Calculated properties

When CrSI (Pmmn) is calculated with r²SCAN+rVV10, the E_hull is 11 meV atom⁻¹, the cohesive energy is 3.62 eV atom⁻¹, the theoretical density is 4.56 g/cm3 and the DFT+SOC formation energy is -0.857 eV atom⁻¹. When monoclinic Br8 In2 Pb1 (C2/c) is calculated with r²SCAN+rVV10, the E_hull is 64 meV atom⁻¹, the cohesive energy is 2.80 eV atom⁻¹, the theoretical density is 4.73 g/cm3 and the DFT+SOC formation energy is -0.928 eV atom⁻¹.